Simulation summary

Within r2SCAN, S substituting for I (site 4 of 4) in CsFeI4 (P21/c) (1 in 16) (remark: not the ground state) is found to have a mean distance from the doped site to its nearest neighbour of 2.122 Å and a change in volume per atom of -0.200 %.